Simulation summary

1. CaMg30CrO32 (P4/mmm): r2SCAN+U hole effective density of states (Nv) at 300 K 6.2e+20 per cm³, energy separation to the next valence band of the same spin 1.69 eV
2. Ce5C2Cl9 (P-1): r2SCAN+U hole effective density of states (Nv) at 300 K 9e+20 per cm³, energy separation to the next valence band of the same spin 0.00 eV, energy separation between the spin-up and spin-down valence-band maxima 0.01 eV
3. Cs2VI4Br2 (P-1): r2SCAN+U+rVV10 hole effective density of states (Nv) at 300 K 8.6e+19 per cm³, energy separation to the next valence band of the same spin 0.08 eV, energy separation between the spin-up and spin-down valence-band maxima 0.01 eV
4. C12H20CuN10O6 (P-1): r2SCAN+rVV10 hole effective density of states (Nv) at 300 K 6.7e+20 per cm³, energy separation to the next valence band of the same spin 0.27 eV, energy separation between the spin-up and spin-down valence-band maxima 0.28 eV
5. Na3CrV2S6 (C2/m): r²SCAN hole effective density of states (Nv) at 300 K 1.2e+20 per cm³, energy separation to the next valence band of the same spin 0.12 eV, energy separation between the spin-up and spin-down valence-band maxima 0.72 eV
6. CaAg2AlF8 (P2/m): r²SCAN hole effective density of states (Nv) at 300 K 6.3e+20 per cm³, energy separation to the next valence band of the same spin 0.18 eV, energy separation between the spin-up and spin-down valence-band maxima 0.34 eV
7. Cs4AmO4 (C2/m): r²SCAN hole effective density of states (Nv) at 300 K 1.6e+20 per cm³, energy separation to the next valence band of the same spin 0.80 eV, energy separation between the spin-up and spin-down valence-band maxima 1.84 eV
8. Na2LiGdBr6 (R3): r2SCAN+rVV10 hole effective density of states (Nv) at 300 K 4.9e+19 per cm³, energy separation to the next valence band of the same spin 0.02 eV, energy separation between the spin-up and spin-down valence-band maxima 0.11 eV
9. Co2FeF6 (C2/m): r2SCAN+U hole effective density of states (Nv) at 300 K 1.5e+21 per cm³, energy separation to the next valence band of the same spin 1.94 eV, energy separation between the spin-up and spin-down valence-band maxima 1.20 eV
10. NaLiPd2F6 (R3): r²SCAN hole effective density of states (Nv) at 300 K 1.6e+21 per cm³, energy separation to the next valence band of the same spin 0.00 eV, energy separation between the spin-up and spin-down valence-band maxima 0.05 eV
11. Zn2Fe3CrO8 (R-3m): r2SCAN+U hole effective density of states (Nv) at 300 K 2.1e+20 per cm³, energy separation to the next valence band of the same spin 0.00 eV, energy separation between the spin-up and spin-down valence-band maxima 0.10 eV
12. K2CdUS4 (P2/m): r2SCAN+rVV10 hole effective density of states (Nv) at 300 K 2.1e+20 per cm³, energy separation to the next valence band of the same spin 0.41 eV, energy separation between the spin-up and spin-down valence-band maxima 1.45 eV
13. KBaEuWO6 (F-43m): r²SCAN hole effective density of states (Nv) at 300 K 1.4e+20 per cm³, energy separation to the next valence band of the same spin 0.00 eV, energy separation between the spin-up and spin-down valence-band maxima 0.43 eV